Computed values

formula & symmetry & functional & result \\
\hline
ZrMoW₂N₂ & Amm2 & HSE06 & unit-cell volume 155.8 Å³; number of atoms in the cell 12; volume per atom 12.98 Å³ \\
TaCu5 & P-62m & r²SCAN & unit-cell volume (Z = 1) 75.79 Å³ \\
GaPO₄ & C222₁ & r²SCAN & unit-cell volume 335.0 Å³; number of formula units Z 4 \\
SiO₂ & P6₄22 & rigid-ion Morse (force field) & unit-cell volume 124.6 Å³; number of formula units Z 3 \\
Sc₇Cl₁₂ & R3 & r²SCAN & unit-cell volume (hexagonal axes, 57 atoms) 1309 Å³; volume per atom 22.97 Å³ \\
MgAuIn & F-43m & LDA & unit-cell volume 256.1 Å³; number of atoms in the cell 12 \\
La₂Ni₂Cu & Cmcm & r²SCAN & unit-cell volume 421.8 Å³; number of atoms in the cell 20 \\
Cu₃Ga & P6₃/mmc & r²SCAN & unit-cell volume 97.12 Å³; number of formula units Z 2 \\
10H-SiC & P3m1 & SevenNet-l3i5 (machine-learned potential) & unit-cell volume (Z = 10) 209.9 Å³ \\
Pb₃SiGe₂C₆ & P31m & PBE & unit-cell volume 180.6 Å³; number of atoms in the cell 12 \\
Ba₂Pt₄CuSn₃ & P-4m2 & r²SCAN & unit-cell volume (Z = 1) 233.1 Å³ \\
Ag₆InGe & Fmmm & r²SCAN & unit-cell volume (Z = 4) 577.5 Å³ \\
D022 NbAl₃ & - & r²SCAN & unit-cell volume 126.1 Å³; number of atoms in the cell 8; volume per atom 15.76 Å³ \\
InAlSb₂ & R3m & revPBE & unit-cell volume (hexagonal axes) 403.8 Å³; number of formula units Z 3 \\
Cu2P & Fm-3m & revTPSS & unit-cell volume 158.2 Å³; number of formula units Z 4 \\
KAuS & Cmcm & r²SCAN & unit-cell volume (Z = 4) 330.3 Å³; volume per atom 27.52 Å³ \\
TiIrF₅ & P4/nmm & r²SCAN+U & unit-cell volume 173.0 Å³; number of formula units Z 2 \\
Ba₂Ag₆In & P-3m1 & PBEsol & unit-cell volume 214.0 Å³; number of atoms in the cell 9; volume per atom 23.78 Å³ \\
bcc Pd & - & SevenNet-l3i5 (machine-learned potential) & unit-cell volume (2 atoms) 31.29 Å³; volume per atom 15.65 Å³ \\
Pb₃Ge₅ & P3m1 & PBEsol & unit-cell volume 233.8 Å³; number of atoms in the cell 8 \\
KNaTe & P-62m & SevenNet-l3i5 (machine-learned potential) & unit-cell volume 313.2 Å³; number of formula units Z 3 \\
CsBr & P6₃/mmc & LDA & unit-cell volume (4 atoms) 171.8 Å³; volume per atom 42.95 Å³ \\
EuPdSi & I41md & r²SCAN & unit-cell volume (12 atoms) 260.6 Å³ \\
C₁₆H₁₅N₃O₃S & P-1 & r²SCAN+rVV10 & unit-cell volume 704.5 Å³; number of atoms in the cell 76 \\